Calculated properties

rSCAN run on YSc2InN4 [#139] (remark: doubtful: it includes the strain energy of another functional's geometry) finished: energy of formation = -1.5 eV/atom